formula; space group; theory; volume of the conventional unit cell [Å³]; number of formula units Z
In2GaAlAs4; I-4; HISS+SOC; 400.3; 2